Calculated properties

* CoTh6Cl15 in Im-3m: r²SCAN + SOC split-off energy Δso 0.34 eV, hole-band spin splitting 0.00 meV, linear-in-k valence-band spin-splitting parameter 0.00 eV Å, CB spin splitting 0.00 meV, SOC-induced spin-splitting parameter α (conduction band) 0.00 eV Å